## Y3PuS6 (P21/m)
r2SCAN results
formation enthalpy: -2.3 eV atom⁻¹

## C8H5F (P21)
r2SCAN+rVV10 results
formation enthalpy: 0.0 eV atom⁻¹

## RbKHgO2 (I4mm)
r2SCAN results
formation enthalpy: -1.2 eV atom⁻¹

## Co2Sn3Te3 (R-3)
r2SCAN results
formation enthalpy: -0.2 eV atom⁻¹